{"formula": "CsBe2(BO3)F2", "sg": "R32", "case": "at 300 K", "xc": "r²SCAN", "frequency below which heat is carried (50%) [cm-1]": 264, "frequency below which heat is carried (90%) [cm-1]": 571}